Task: estimate the r²SCAN+U+rVV10 result for popovite (Cu5O10As2).
Answer: volume of the conventional unit cell (Z = 1) 192.3 Å³

Q: What does DFT-r2SCAN give for Al5Rh3Fe2 (P4/mmm, tetragonal)?
A: The unit cell volume is 128.9 Å³, the number of atoms in the cell is 10 and the volume per atom is 12.89 Å³.

Task: estimate the DFT-r2SCAN result for TbCu4In (F-43m).
Answer: cell volume (Z = 4) 369.8 Å³

Task: estimate the rev-vdW-DF2 result for chalcopyrite AlAgTe2.
Answer: unit cell volume 500.4 Å³ and number of atoms in the cell 16